First-principles data

Within HSE06, Sc3InO6 (space group R3) is found to have a calculated band gap of 5.66 eV.
LaCu2InO4 (space group P-3m1) (+1.5% biaxial strain in the (0001) plane) was studied in r2SCAN, where its calculated band gap equals 0.62 eV.
Within DD-RSH-CAM, C26H12Se8 (space group P-1, No. 2) is found to have a calculated band gap of 2.77 eV.
Na4TiO4 (space group P-1) was studied in r2SCAN, where its calculated band gap equals 3.98 eV.